First-principles data

| Formula | Symmetry | System | Functional | Calculated band-gap energy [eV] |
|---|---|---|---|---|
| AlGaTe₂ | Cm, #8 | ε_biax = +3% in the (001) plane, all other strains zero | DD-r2SCANH | 1.6 |